Computed values

AlMoSr4O8 (space group No. 65), neutral O-site vacancy (V_O) (next to 1 Al), 28-atom simulation cell, with respect to the elemental phases
functional: HSE06
remark: doubtful: it includes the strain energy of another functional's geometry
energy of formation: 4.31 eV

SnVBaF6 (space group No. 1), neutral Sn self-interstitial (Sn_i), 27-atom simulation cell, with respect to the elemental phases
functional: vdW-DF2
remark: doubtful: it includes the strain energy of another functional's geometry
energy of formation: 4.22 eV

cubic BaSnO3 (space group Pm-3m), neutral Cu interstitial, 40-atom cell, from the pure elements
functional: r2SCAN
remark: doubtful
energy of formation: 4.76 eV

NbSiSb (space group No. 129), neutral Si-site vacancy (V_Si), μ_Si at the Si-rich limit
functional: r2SCAN
energy of formation: 2.49 eV

Bi2Ti (space group No. 70), neutral Bi-site vacancy (V_Bi), 16f site at (0.12, 0.29, 0.12), Bi-rich conditions
functional: r2SCAN
energy of formation: 1.48 eV

ZnCu2Au (space group No. 123), neutral Cu-site vacancy (V_Cu), 32-atom simulation cell, with respect to the elemental phases
functional: LDA
remark: doubtful: it includes the strain energy of another functional's geometry
energy of formation: 1.21 eV

In4N2PAs (space group No. 156), neutral N-on-P antisite defect (N_P), 32-atom simulation cell, with respect to the elemental phases
functional: PET-OMat-S (machine-learned potential)
energy of formation: 0.40 eV

ScRh3Si7 (space group R-3c), neutral Rh vacancy, Rh-rich
functional: r2SCAN
energy of formation: 4.06 eV

Y4AsSe3 (space group Pm-3m), neutral Y interstitial, 32-atom cell, from the pure elements
functional: AM05
remark: doubtful: it includes the strain energy of another functional's geometry
energy of formation: 5.09 eV

TiIrAl5 (space group P4/mmm), neutral Al vacancy (12-fold site), 28-atom cell, from the pure elements
functional: MS-B86bl
remark: doubtful: it includes the strain energy of another functional's geometry
energy of formation: 1.63 eV

AlInBSb3 (space group No. 44), neutral In-site vacancy (V_In), 30-atom simulation cell, with respect to the elemental phases
functional: PET-MAD-S 1.6 (machine-learned potential)
energy of formation: 1.08 eV

CuVO4 (space group Imma), neutral O vacancy, site 8i at 0.24 0.25 0.58, O-rich
functional: r²SCAN+rVV10
energy of formation: 0.71 eV

TiNb2Sn (space group P42/mmc), neutral Sn-on-Nb antisite, 32-atom cell, from the pure elements
functional: PET-MAD-S 1.6 (machine-learned potential)
energy of formation: 0.50 eV

Ga4PAs2Sb (space group No. 111), neutral As-on-Sb antisite defect (As_Sb), 32-atom simulation cell, with respect to the elemental phases
functional: HSE06
energy of formation: -0.70 eV

Ag6GeO8S (space group No. 141), neutral O-site vacancy (V_O), Wyckoff site 16h, x = 0, y = 0.04, z = 0.82, oxygen-rich growth
functional: r2SCAN
energy of formation: 1.95 eV

ZnHg2CdTe4 (space group No. 111), neutral Cd-site vacancy (V_Cd), 32-atom simulation cell, with respect to the elemental phases
functional: PBEsol
remark: doubtful
energy of formation: 1.79 eV